When BiAuF8 (space group P21/m) is calculated with r²SCAN+rVV10, the ΔE_hull is 0.0 meV/atom, the cohesive energy per atom is 3.02 eV atom⁻¹, the density ρ is 6.62 g/cm^3 and the SOC-corrected formation energy is -1.645 eV atom⁻¹.
We ran r²SCAN on Hg₅MgSe₄Te₂ (space group P3m1) and found that its lattice parameter a is 4.442 Å, its c-axis lattice parameter is 21.79 Å, its density ρ is 7.126 g/cm^3 and its average distance from each atom to its closest neighbor is 2.696 Å.
When Co₂In₉ (space group P2₁/c) is calculated with r²SCAN, the electric field gradient V_zz at Co is -1.19 ×10²¹ V/m², the EFG asymmetry (Co) is 0.75, the magnitude of the Co quadrupole coupling constant is 12.1 MHz and the maximum cobalt nuclear quadrupole resonance (NQR) frequency is 2.43 MHz.
When F₁₂Na₆Pd (space group P1̄) is calculated with r²SCAN shifted to the HSE06 gap, the theoretical onset energy in excess of the band gap E_g is 0.01 eV, the energy at which direct absorption first reaches 10 per micrometre is 2.31 eV, the direct-transition absorption coefficient α(589 nm) is 0.00 per μm and the maximum theoretical PV efficiency for a 0.5-micrometer-thick absorber (direct absorption only) is 17.6 %.
When Al on N's site in Ca3AlN3 (space group P21/c) (site 4e at 0.34 0.07 0.68) is calculated with HSE, the (+4/+3) transition level above the valence band is 1.58 eV, the (+4/+3) transition level below the conduction band is 2.06 eV, the (+3/+1) transition level above the valence band is 2.18 eV, the (+3/+1) transition level below the conduction band is 1.46 eV, the (-1/-2) double acceptor level above the valence band is 2.89 eV and the (-1/-2) double acceptor level below the conduction band is 0.75 eV.
We ran r²SCAN on Cl₂LiO₄Sb₃ (space group Amm2) and found that its orientationally averaged effective hole mass (harmonic average) is 0.900 mₑ, its G_H is 26.97 GPa, its isotropic Young's modulus in the Voigt–Reuss–Hill (VRH) scheme is 69.93 GPa, its polycrystalline Poisson's ratio ν (Hill average) is 0.296 and its polycrystalline longitudinal sound velocity is 4.277 km s⁻¹.
We ran r²SCAN+rVV10 on Mg₃Pd₃Zn₂ (space group R3m) and found that its density ρ is 7.13 g/cm^3, its energy relative to competing phases is 48 meV/atom, its cohesive energy per atom is 3.30 eV atom⁻¹ and its DOS(E_F) is 0.32 per eV per atom.
Experimentally, CrB (Cmcm) has a formation enthalpy of -75.4 kJ/mol, or -0.391 eV/atom (orthorhombic). We ran vdW-DF3-opt2 on CrB (space group Cmcm) and found that its heat of formation is -0.5 eV atom⁻¹.
When o-MnO₃Tb is calculated with r²SCAN+U, the average spin moment per Mn atom including induced moments is 4 μB.
When Ag₈GaIn₂ (space group C2/m) is calculated with r²SCAN, the C44 is 39.3 GPa, the C55 is 12.0 GPa, the C66 is 36.6 GPa, the C15 is -10.3 GPa, the C25 is -2.4 GPa and the C35 is 12.0 GPa.
When NbPd₁₂Y₃ (space group P4/mmm) is calculated with r²SCAN, the Y 4d partial density of states at the Fermi level per eV per Y atom is 0.20, the Nb 4d partial density of states at the Fermi level per eV per Nb atom is 0.44 and the Pd 4d partial density of states at the Fermi level per eV per Pd atom is 0.053.
When CeCsF₅ (space group Immm) is calculated with r²SCAN, the hole mass parallel to the c-axis is 0.81 mₑ, the a-axis hole effective mass is 25 mₑ and the effective mass of holes in the b direction is 38 mₑ.
We ran r²SCAN+U on Cu₆O₈Th (space group Fm3̄m) and found that its μ₀M (noncollinearity allowed) is 0.00 T and its net magnetic moment per magnetic atom with unconstrained spin directions is 0.00 μB.
We ran r²SCAN on Ge₂K₆O₇ (space group P2₁/c) and found that its electric field gradient V_zz at Ge is 11.4 ×10²¹ V/m², its EFG asymmetry (Ge) is 0.01, its magnitude of the Ge quadrupole coupling constant is 54.0 MHz and its maximum germanium nuclear quadrupole resonance (NQR) frequency is 9.00 MHz.
When Si₆TiVW (space group P2) is calculated with GGA-PBEsol, the bulk modulus B is 191 GPa.
We ran r²SCAN on Ba2InNbO6 (space group Fm-3m) and found that its dimensionless Fröhlich coupling strength for electrons is 4.47, its electron-polaron binding energy E_b is 312 meV, its α_h is 3.93, its hole polaron stabilization energy is 272 meV and its average energy of the polar longitudinal-optic modes is 65 meV.
We ran r²SCAN on the (201) surface of Ni3P2 (space group C2/m) (ending in Ni over P) and found that its Δz of surface Ni (positive away from the slab center) is -0.47 Å.
When GaScZn₁₁ (space group C2/m) is calculated with r²SCAN, the ratio of absorption cross-section to particle volume for a small sphere suspended in water at wavelengths of 400 to 700 nm is 7.1 μm²/μm³ and the ratio of absorption cross-section to particle volume for a small sphere suspended in water at wavelengths of 700 to 1350 nm is 3.3 μm²/μm³.
When La₂LiO₆V (space group P2₁/c) is calculated with r²SCAN, the magnetic moment is 0.0 μB/atom.
When Ag₂S₂Se₂SnSr (space group C2) is calculated with r²SCAN+rVV10, the maximum phonon wavenumber is 365 cm⁻¹, the highest zone-center longitudinal optical phonon frequency is 365 cm⁻¹, the phonon band centre is 135 cm⁻¹, the Debye temp. (from avg. phonon frequency) is 260 K, the maximum phonon gap is 67 cm⁻¹ and the zero-point energy (ZPE) is 25.2 meV/atom.
When Sr8PdGe2 (space group C2/m) is calculated with r²SCAN, the electric field gradient V_zz at Pd is -5.69 ×10²¹ V/m², the EFG asymmetry (Pd) is 0.17, the magnitude of the Pd quadrupole coupling constant is 90.7 MHz, the maximum palladium nuclear quadrupole resonance (NQR) frequency is 27.1 MHz, the electric field gradient V_zz at Ge is 3.19 ×10²¹ V/m² and the EFG asymmetry (Ge) is 0.79.
We ran r²SCAN+rVV10 on the (110) surface of MgNb2O6 (space group P42/mnm) and found that its surface formation energy is 1.2 J/m2.
We ran HSE on KLiNb2Se4 (space group P-3m1) and found that its minimum vertical separation between the two lowest conduction bands near the CBM (HSE06, up to 5 eV) is 0.03 eV and its limited conduction-band DOS effective mass from HSE06 is 2.75 mₑ.
When SbY₂ (space group I4/mmm) is calculated with r²SCAN+rVV10, the magnetic moment is 0.3 μB/atom.